Simulation summary

VCrP2 (#26) / r2SCAN / elastic stiffness constant C44 155 GPa / elastic stiffness constant C55 140 GPa / elastic stiffness constant C66 82.2 GPa
CaGe(PO4)2 (#12) / r2SCAN / elastic stiffness constant C46 -15.0 GPa
YPt3P (#107) / r2SCAN / elastic stiffness constant C11 242 GPa / elastic stiffness constant C12 159 GPa / elastic stiffness constant C13 138 GPa / elastic stiffness constant C33 306 GPa / elastic stiffness constant C44 66.8 GPa / elastic stiffness constant C66 90.1 GPa
YBe2B4O8(BO3) (#33) / r2SCAN / elastic stiffness constant C44 62.5 GPa / elastic stiffness constant C55 52.9 GPa / elastic stiffness constant C66 59.7 GPa
NaBrF4 (#140) / r2SCAN / elastic stiffness constant C11 44.2 GPa / elastic stiffness constant C12 30.5 GPa / elastic stiffness constant C13 22.5 GPa / elastic stiffness constant C33 67.2 GPa / elastic stiffness constant C44 21.0 GPa / elastic stiffness constant C66 25.7 GPa
Y6Ge3SeS2 (#12) / r2SCAN / elastic stiffness constant C44 65.1 GPa / elastic stiffness constant C55 42.4 GPa / elastic stiffness constant C66 40.1 GPa / elastic stiffness constant C15 10.4 GPa / elastic stiffness constant C25 -3.7 GPa / elastic stiffness constant C35 -8.0 GPa
CrHfSe4 (#10) / r2SCAN+rVV10 / elastic stiffness constant C11 103 GPa / elastic stiffness constant C12 22.1 GPa / elastic stiffness constant C13 24.7 GPa / elastic stiffness constant C22 112 GPa / elastic stiffness constant C23 23.3 GPa / elastic stiffness constant C33 43.0 GPa
LiGaMo2O8 (#2) / r2SCAN / elastic stiffness constant C24 -6.5 GPa / elastic stiffness constant C25 2.7 GPa / elastic stiffness constant C26 -14.9 GPa / elastic stiffness constant C34 6.2 GPa / elastic stiffness constant C35 16.6 GPa / elastic stiffness constant C36 -15.7 GPa
La6As2PS3 (#12) / r2SCAN+rVV10 / elastic stiffness constant C11 176 GPa / elastic stiffness constant C12 28.3 GPa / elastic stiffness constant C13 31.8 GPa / elastic stiffness constant C22 140 GPa / elastic stiffness constant C23 74.3 GPa / elastic stiffness constant C33 132 GPa